Simulation summary

DFT (r2SCAN) run on CuSn₂Y [P4/nmm] finished: volume = 22.4 Å³ per atom
DFT (r2SCAN) run on FeMn₂ [I4/mmm] finished: volume = 13.7 Å³ per atom
r2SCAN+U+rVV10 run on Br₆InNiTl [P312] finished: volume = 31.6 Å³ per atom
DFT (PBEsol) run on B₄Co₃Ir₃Sc₂ [P6/mmm] finished: volume = 11.5 Å³ per atom
DFT (r2SCAN) run on Ce₆Ni₆P₁₇ [I4̄3m] finished: volume = 17.8 Å³ per atom
DFT-LDA run on GeRu₃ [C2/m] finished: volume = 13.2 Å³ per atom
DFT (r2SCAN) run on Ca₅GeSnTe₃ [Amm2] finished: volume = 30.6 Å³ per atom
DFT (r2SCAN) run on AgAu₄BaSn₂ [R3̄m] finished: volume = 23.7 Å³ per atom
DFT (r2SCAN) run on Ba₂CuGa₃Sn₄ [P4̄m2] finished: volume = 26.3 Å³ per atom
r2SCAN+rVV10 run on NaAu (sodium auride) [P6₃/mmc] finished: volume = 24.6 Å³ per atom
r2SCAN+rVV10 run on CoSc7Br12 [R-3] finished: volume = 26.1 Å³ per atom
DFT (r2SCAN) run on BaAlSi [P-6m2] finished: volume = 27.9 Å³ per atom